Calculated properties

AgBiSCl₂ (space group #63)
functional: PBE
cell volume (Z = 4): 506.7 Å³

Nb2TaCN2 (space group P3m1)
functional: r2SCAN
cell volume (Z = 1): 66.21 Å³